Computed values

wurtzite beryllium monoxide by Tersoff (force field) → conventional cell volume (Z = 2) 29.66 Å³
cubic RhScSe [#216] by r²SCAN → conventional cell volume 221.4 Å³, number of formula units Z 4
Hf4AgZnAl6 [C2/m] by GGA-PBEsol → conventional cell volume 405.9 Å³, number of atoms in the cell 24, volume per atom 16.91 Å³
AlNTi2 MAX phase by r²SCAN → conventional cell volume (8 atoms) 104.5 Å³
CaZnAl [P-62m] by GGA-PBEsol → conventional cell volume 185.8 Å³, number of atoms in the cell 9
monoclinic Cu3O6ScY2 [#12] by MACE-MPA-0+D3(BJ) (machine-learned potential) → conventional cell volume (Z = 2) 350.5 Å³, volume per atom 14.60 Å³
K [Fm-3m] by PET-OMAD-S (machine-learned potential) → conventional cell volume (4 atoms) 284.3 Å³
YScAl2N4 [P1] by DFT-LDA → conventional cell volume 168.2 Å³, number of atoms in the cell 16
rhombohedral CaGeO3 (calcium metagermanate) [#148] by HSE → conventional cell volume (hexagonal axes, Z = 6) 346.8 Å³, volume per atom 11.56 Å³
hexagonal NiSb2Ti3Zr3 [#189] by r²SCAN → conventional cell volume (9 atoms) 175.5 Å³
tetragonal CaPt4Si4Y [#99] by r²SCAN → conventional cell volume 172.7 Å³, number of formula units Z 1
monoclinic Ag24NiP23S24 [#8] by r²SCAN → conventional cell volume (Z = 2) 2978 Å³
trigonal Al2N2NbTi3 [#156] by GGA-PBEsol → conventional cell volume 105.1 Å³, number of formula units Z 1, volume per atom 13.14 Å³
orthorhombic Ni5Si3U [#62] by r²SCAN → conventional cell volume (36 atoms) 465.1 Å³
trigonal Ga2Ir3Ni [#164] by PET-OMat-S (machine-learned potential) → conventional cell volume (Z = 1) 82.42 Å³
orthorhombic AgAuBaCa [#38] by GGA-PBEsol → conventional cell volume (Z = 2) 233.3 Å³
orthorhombic AlTi2 [#62] by PET-OMat-S (machine-learned potential) → conventional cell volume (Z = 4) 200.6 Å³
Ti4PbSb [P-6m2] by GGA-PBEsol → conventional cell volume (Z = 1) 107.9 Å³
orthorhombic Ag2CrF5 [#71] by r2SCAN+U → conventional cell volume 217.1 Å³, number of atoms in the cell 16
cubic barium zirconium oxide [#221] by GGA-PBE → conventional cell volume 75.54 Å³, number of atoms in the cell 5
monoclinic GdMg10Y [#12] by r²SCAN → conventional cell volume 589.4 Å³, number of atoms in the cell 24, volume per atom 24.56 Å³
monoclinic ZnGeN2 (zinc germanium dinitride) [#14] by SevenNet-0 (machine-learned potential) → conventional cell volume (16 atoms) 196.9 Å³
orthorhombic Al2GaIr2PdTa3 [#38] by PET-OMAD-S (machine-learned potential) → conventional cell volume 276.7 Å³, number of atoms in the cell 18
MoNiP [P-62m] by r²SCAN → conventional cell volume 109.2 Å³, number of formula units Z 3